Simulation summary

Compound, Symmetry, Method, Result
cobalt triphosphide (CoP₃), "Im-3, cubic", r2SCAN meta-GGA, C11 344 GPa; C12 64.7 GPa; C44 125 GPa
C₁₇H₂₃NO₄, "P1, triclinic", r2SCAN+rVV10, C11 23.6 GPa; C12 12.7 GPa; C13 11.0 GPa; C22 27.3 GPa; C23 9.4 GPa; C33 22.4 GPa
ZrCu₂Na₂S₄, "C2/m, monoclinic", r2SCAN meta-GGA, C44 10.8 GPa; C55 14.7 GPa; C66 21.8 GPa; C15 7.3 GPa; C25 1.5 GPa; C35 -0.7 GPa
C₈H₈HoNO₉, "P-1, triclinic", r2SCAN+rVV10, C44 23.9 GPa; C55 21.4 GPa; C66 21.2 GPa; C14 -0.4 GPa; C15 12.5 GPa; C16 20.2 GPa
SnCoDy, "Pnma, orthorhombic", r2SCAN meta-GGA, C44 59.5 GPa; C55 54.6 GPa; C66 56.7 GPa
Sn₂Ti₄CP, "P-3m1, trigonal", r2SCAN meta-GGA, C11 206 GPa; C12 88.3 GPa; C13 81.5 GPa; C33 236 GPa; C44 93.8 GPa; C14 9.4 GPa
Mn₂LaSiN, "Cmcm, orthorhombic", r2SCAN meta-GGA, C44 79.5 GPa; C55 81.8 GPa; C66 74.5 GPa
BiMg2FeO6, R3, r2SCAN+U and HSE06, C11 285 GPa; C12 116 GPa; C13 96.9 GPa; C33 258 GPa; C44 84.4 GPa; C14 5.1 GPa
V₅NbSb₂, "P-4m2, tetragonal", r2SCAN meta-GGA, C11 354 GPa; C12 95.2 GPa; C13 109 GPa; C33 313 GPa; C44 62.6 GPa; C66 78.3 GPa
C₁₈H₂₀N₄O₄, "P1, triclinic", r2SCAN+rVV10, C24 0.6 GPa; C25 1.0 GPa; C26 0.8 GPa; C34 -2.6 GPa; C35 4.4 GPa; C36 -2.6 GPa
BaSb₂P, "C2/m, monoclinic", r2SCAN+rVV10, C44 21.6 GPa; C55 24.3 GPa; C66 22.6 GPa; C15 -5.0 GPa; C25 -9.3 GPa; C35 10.9 GPa
MgBiO₃, "P2₁/c, monoclinic", r2SCAN meta-GGA, C44 57.0 GPa; C55 66.4 GPa; C66 63.2 GPa; C15 -17.4 GPa; C25 -12.8 GPa; C35 17.4 GPa
Zn2NiSeO6, C2/c, r2SCAN+U, C46 5.8 GPa
Zn₅Ba, "Cmcm, orthorhombic", r2SCAN meta-GGA, C44 45.7 GPa; C55 32.1 GPa; C66 32.5 GPa
IrInMg₂O₆, "R3, rhombohedral", r2SCAN meta-GGA, C15 -0.2 GPa
AlAsSe4, C2/c, r2SCAN+rVV10, C44 3.4 GPa; C55 2.8 GPa; C66 3.2 GPa; C15 3.3 GPa; C25 -0.2 GPa; C35 -1.9 GPa
AmI2, P21/c, r2SCAN+rVV10, C44 12.9 GPa; C55 10.7 GPa; C66 16.7 GPa; C15 4.1 GPa; C25 -2.2 GPa; C35 0.8 GPa
K₂(HCO₃)F·H₂O, "P2₁/m, monoclinic", r2SCAN meta-GGA, C11 58.0 GPa; C12 19.7 GPa; C13 23.9 GPa; C22 38.2 GPa; C23 13.5 GPa; C33 55.6 GPa
Co₄TaTi₃, "R-3m, rhombohedral", r2SCAN meta-GGA, C11 287 GPa; C12 125 GPa; C13 119 GPa; C33 293 GPa; C44 78.7 GPa; C14 -9.3 GPa
Ti₄PdS₈, "C2/m, monoclinic", r2SCAN meta-GGA, C11 156 GPa; C12 41.5 GPa; C13 28.7 GPa; C22 156 GPa; C23 32.1 GPa; C33 84.8 GPa
Ru₃MgB₄, "Cmcm, orthorhombic", r2SCAN meta-GGA, C11 482 GPa; C12 154 GPa; C13 116 GPa; C22 449 GPa; C23 173 GPa; C33 479 GPa
Cs4Ti3S14, C2/c, r2SCAN+rVV10, C46 2.8 GPa
MgCaP, "I4/mmm, tetragonal", r2SCAN meta-GGA, C11 114 GPa; C12 46.2 GPa; C13 20.6 GPa; C33 135 GPa; C44 45.5 GPa; C66 65.5 GPa
Zn₂PdMg, "I4/mmm, tetragonal", r2SCAN meta-GGA, C11 133 GPa; C12 115 GPa; C13 74.1 GPa; C33 166 GPa; C44 76.3 GPa; C66 80.0 GPa